First-principles data

| crystal | symmetry | method | remark | E_form [eV/atom] |
|---|---|---|---|---|
| trigonal HfO₉Sr₃Ta₂ | P3̄m1, no. 164 | MACE-MPA-0 (machine-learned potential) | - | -3.2 |
| tetragonal Mn₃W₅ | I4/mmm, no. 139 | r²SCAN | doubtful | 0.2 |
| Zr3CoPtNiAl3 | P-6 | MACE-MPA-0 (machine-learned potential) | - | -0.8 |
| triclinic Gd₁₆MnO₄₀Si₇ | P1, no. 1 | r²SCAN | - | -3.5 |